Q: What does r²SCAN give for Ca2Pd(PO4)2 [C2/m]?
A: The cell volume V is 341.9 Å³ and the number of atoms in the cell is 26.

Task: estimate the r²SCAN result for Li6BeO4 [P6_3mc].
Answer: cell volume V (22 atoms) 167.0 Å³